Calculations on SrCaSc4O8 (Amm2) with r2SCAN meta-GGA (remark: doubtful) yield a m$_{h}$* (harmonic average over directions) of 1.402 mₑ. Calculations on Si$_{3}$GeC$_{2}$ (Cmc2$_{1}$, orthorhombic) with r2SCAN meta-GGA yield a m$_{h}$* (harmonic average over directions) of 0.551 mₑ, a G$_{H}$ of 129.8 GPa, a modulus of elasticity (Hill average) of 306.3 GPa, an excess enthalpy over a mechanical mixture of P63mc SiC and P63mc SiGe of 262.2 meV per atom, a polycrystalline Poisson's ratio ν (Hill average) of 0.180 and a H$_{V}$ (empirical estimate) of 19.60 GPa. With PBEsol+D3, we obtain for Kr (Fm$\bar{3}$m, cubic) (at 1.5 GPa) a m$_{h}$* (harmonic average over directions) of 1.288 mₑ. With DFT (PBEsol), we obtain for Sc$_{2}$GaAlN$_{4}$ (I$\bar{4}$, tetragonal) a m$_{h}$* (harmonic average over directions) of 2.657 mₑ, a G$_{H}$ of 56.08 GPa, a modulus of elasticity (Hill average) of 151.3 GPa, a C$_{11}$ of 219.6 GPa and a C$_{12}$ of 139.2 GPa. With rVV10, we obtain for C$_{24}$H$_{16}$F$_{4}$I$_{2}$N$_{2}$ (P$\bar{1}$, triclinic) (+2.4% uniaxial strain along [010], other dimensions held) (remark: doubtful) a m$_{h}$* (harmonic average over directions) of 3.433 mₑ. With r²SCAN+D3(BJ), we obtain for SrCuOF (P4/nmm, tetragonal) (remark: doubtful: the gap is so narrow that the bands may be inverted) a m$_{h}$* (harmonic average over directions) of 4.854 mₑ. With DFT (PBEsol), we obtain for La5InSc2O12 (P1) (remark: doubtful) a m$_{h}$* (harmonic average over directions) of 2.717 mₑ. With DFT (PBEsol), we obtain for MgZn$_{4}$SSe$_{4}$ (I$\bar{4}$m2, tetragonal) a m$_{h}$* (harmonic average over directions) of 0.300 mₑ, a G$_{H}$ of 25.29 GPa, a modulus of elasticity (Hill average) of 66.96 GPa, a C$_{11}$ of 106.3 GPa and a C$_{12}$ of 30.67 GPa. With rVV10, we obtain for HfTeSe2S2 (P-1) a m$_{h}$* (harmonic average over directions) of 0.183 mₑ, a G$_{H}$ of 21.44 GPa, a modulus of elasticity (Hill average) of 53.26 GPa, a maximum phonon frequency at Γ (simulation cell) of 283.4 1/cm, an excess enthalpy over a mechanical mixture of C2/m HfTeSe$_{4}$ and C2/m HfTeS$_{4}$ of 3.901 meV per atom and a polycrystalline Poisson's ratio ν (Hill average) of 0.242. With DFT (PBEsol), we obtain for Fr$_{5}$BrClI$_{3}$ (P1, triclinic) (P1 order with 40% unlike pairs) (remark: doubtful) a m$_{h}$* (harmonic average over directions) of 1.847 mₑ. With DFT (PBEsol), we obtain for Al$_{6}$GaP$_{3}$As$_{4}$ (R3m, rhombohedral) a m$_{h}$* (harmonic average over directions) of 0.262 mₑ. With DFT (PBEsol), we obtain for Mg2SiGeP2As2 (P1) (P1 order with 58% unlike pairs) a m$_{h}$* (harmonic average over directions) of 0.279 mₑ and an energy per atom referenced to the C2-ordered phase with 67% unlike pairs of -0.362 meV per atom.